Calculated properties

Nb₂O₅(111) on top of TeO₂(110); r2SCAN+rVV10; interface separation energy: 0.78 J/m²; shortest film–substrate distance: 1.97 Å; interfacial dipole: 0.83 eV
72.2SiO₂-27.8Na₂O glass (mol%); r2SCAN+rVV10 (remark: a learned potential made the glass; this method failed its lab check; its conductivities tend to be low); vibrational thermal conductivity at 600 K in the Allen–Feldman model: 0.934 W m-1 K-1
Ti-Rh-Pd-In compound TiRhPdIn [I-4m2, #119]; r²SCAN; electronic DOS at the Fermi energy: 0.25 per eV per atom
gold thallium sulfide AuTlS₂ [P4/mbm, #127], Sn-on-Tl substitution, on 1 of 8 sublattice sites; r²SCAN; unit cell dimension a: 7.491 Å; unit cell dimension c: 3.503 Å; ⟨dNN⟩ (dopant site, 14-fold coordination): 3.406 Å; relative variation of the volume per atom: -2.486 %